Computed values

crystal	space group	method	remark	result
GaAlPAs	P3m1	WC	-	unit cell volume 87.41 Å³; number of formula units Z 1
Cs4Ca2Cl4IBr3	Amm2	r2SCAN	-	unit cell volume (28 atoms) 1085 Å³
Nb4SiGeC2	P-6m2	SG4	-	unit-cell volume 110.4 Å³; number of formula units Z 1; volume per atom 13.80 Å³
Sr2YHfAs4	P2/m	r2SCAN+rVV10	-	volume of the conventional unit cell 207.0 Å³; number of atoms in the cell 8
Ta6NbAl	Pmn21	r2SCAN	-	cell volume (16 atoms) 286.1 Å³; volume per atom 17.88 Å³
MgZn4O5	P21	r2SCAN+rVV10	-	cell volume (20 atoms) 234.2 Å³; volume per atom 11.71 Å³
In2TiO5	Pnma	r2SCAN+rVV10	-	unit cell volume 390.4 Å³; number of atoms in the cell 32
Au2WS4	I-42m	r2SCAN+rVV10	-	cell volume V 326.4 Å³; number of atoms in the cell 14
AlBAs2	Pmm2	PET-OMat-S+D3(BJ) (machine-learned potential)	doubtful: it relaxed to a cell whose proportions differ from the given one's by over 8%	unit-cell volume (16 atoms) 324.0 Å³
Sr2SeTe	P4/nmm	TM	-	volume of the unit cell (8 atoms) 310.3 Å³
Pb3SnTi2O9	Cmmm	SevenNet-l3i5+D3(BJ) (machine-learned potential)	-	unit-cell volume (Z = 2) 384.3 Å³
cubic cesium lead trichloride	-	LDA	-	volume of the conventional unit cell 171.0 Å³; number of atoms in the cell 5; volume per atom 34.19 Å³
B2 thallous bromide	-	vdW-DF2	-	unit cell volume 71.64 Å³; number of atoms in the cell 2; volume per atom 35.82 Å³
VFeSb	F-43m	PBEsol	-	cell volume (Z = 4) 187.4 Å³
MgZnO2	Pmc21	r2SCAN+rVV10	-	cell volume V (8 atoms) 93.76 Å³
Cu4ZnHgSn2Se6Te2	Cm	r2SCAN	-	unit cell volume (32 atoms) 808.0 Å³; volume per atom 25.25 Å³
Pb2SnSSe2	P-3m1	HSE06	-	unit cell volume (6 atoms) 166.2 Å³; volume per atom 27.70 Å³
Cd3SSe2	I4/mmm	PET-OMat-S (machine-learned potential)	-	volume of the unit cell (12 atoms) 273.9 Å³
MgVO2	P2/m	r2SCAN	-	conventional cell volume 191.0 Å³; number of atoms in the cell 20
HgHfPd	P4/nmm	HSE06	-	unit cell volume 116.2 Å³; number of formula units Z 2
HfZr2NbN4	R3m	r2SCAN	-	unit cell volume (hexagonal axes, 24 atoms) 279.7 Å³
Cs3NiO2(O2)	P-1	r2SCAN+U	-	conventional cell volume 422.7 Å³; number of atoms in the cell 16
β-Si3N4	P63/m	MS1	-	unit-cell volume (14 atoms) 146.3 Å³; volume per atom 10.45 Å³
wurtzite aluminium antimonide	-	PET-OMAD-S (machine-learned potential)	-	volume of the unit cell 116.5 Å³; number of formula units Z 2